Computed values

According to r²SCAN, Hf3Rh2Cu (P4/mmm) has a bulk modulus of 172 GPa.
At the r2SCAN+rVV10 level, AlGaAs2 (P3m1) shows a bulk modulus of 76 GPa.
At the r²SCAN level, Nb2ON2F (C2/m) shows a bulk modulus of 124 GPa.
According to SevenNet-l3i5 (machine-learned potential), NiBi2Sr2Te2O12 (R-3) has a bulk modulus of 94 GPa.
At the r²SCAN level, InK3C12O12F18 (P-3) shows a bulk modulus of 10 GPa.
At the r²SCAN level, WMnCu6Se8 (P-4m2) shows a bulk modulus of 37 GPa.
At the r²SCAN level, Sn3Sr9N2 (P-3m1) shows a bulk modulus of 35 GPa.
At the r²SCAN level, Ga2Zn3Mg (Immm) shows a bulk modulus of 70 GPa.
At the r2SCAN+rVV10 level, C12H26N6O8 (P-1) shows a bulk modulus of 26 GPa.
At the r2SCAN+U level, Co2MgCaF8 (Cmmm) shows a bulk modulus of 99 GPa.
At the r2SCAN+rVV10 level, PtBaP (P2_1/c) shows a bulk modulus of 75 GPa.
According to r2SCAN+U, InCoF5 (C2/c) has a bulk modulus of 99 GPa.
At the PET-OMat-S+D3(BJ) (machine-learned potential) level, Ga2CaSSe3 (P1) shows a bulk modulus of 29 GPa.
At the r²SCAN level, Ga3InAu4Y2 (P-4m2) shows a bulk modulus of 104 GPa.
According to r²SCAN, BaHfB2O6 (R-3c) has a bulk modulus of 100 GPa.
According to PBEsol, AlAuHf (F-43m) has a bulk modulus of 134 GPa.